Calculations on the lithium iron copper oxide LiFe2CuO6 in R32, No. 155 with GGA-PBE (remark: not the ground state) yield a magnetic moment of 6.00 μB/formula unit.
Calculations on Mn2Ir3Ge in P63/mmc with HSE12s (remark: not the ground state) yield a total spin moment per formula unit of 8.38 μB.
Calculations on RbGaH2 in Cmcm with HSE06 yield a magnetic moment per formula unit of 0.00 μB.
With r²SCAN+rVV10, we obtain for the cerium gallium sulfide Ce6GaS12 in R-3, No. 148 (remark: the magnetic order is undecided) a magnetic moment per formula unit of 3.00 μB.
With r²SCAN+D4, we obtain for AsGe3Te6 in P2_1/m, No. 11 a total spin moment of 0.00 μB/formula unit.
Calculations on V2Fe3Pt3 in P4/mmm with r²SCAN (remark: the magnetic order is undecided) yield a magnetic moment of 0.00 μB/formula unit.
Calculations on the lithium strontium calcium oxide Li2SrCa2O4 in R-3m, No. 166 with r²SCAN yield a magnetic moment per formula unit of 0.00 μB.
With r²SCAN+rVV10, we obtain for AuTaWTe5 in P1 a magnetic moment of 0.00 μB/formula unit.
Calculations on Li2MnZr6Cl15 in I4/mmm with r²SCAN+rVV10 yield a magnetic moment of 0.00 μB/formula unit.
Calculations on the magnesium niobium nickel arsenide Mg2NbNi3As3 in P3m1, No. 156 with r²SCAN yield a total magnetic moment of 0.00 μB per formula unit.
With r²SCAN, we obtain for intermetallic Ti2Fe3Ga in P6_3/mmc, No. 194 (remark: doubtful) a net magnetic moment of 3.60 μB per formula unit.
Calculations on RuCo3Si4 in R3 with AM05 yield a net magnetic moment of 0.00 μB per formula unit.
With r²SCAN, we obtain for HfSnS3 in R-3 a total magnetic moment of 0.00 μB per formula unit.
With r²SCAN, we obtain for intermetallic Tb11Ni4In9 in Cmmm, No. 65 (remark: 4f moments left out) a total magnetic moment of 0.00 μB/formula unit.
With r²SCAN, we obtain for intermetallic Ba4CuInBi4 in P2_1/c, No. 14 a magnetic moment of 0.00 μB per formula unit.
Calculations on intermetallic Sr2CuGa in R3m, No. 160 with optB86b-vdW yield a total spin moment of 0.00 μB per formula unit.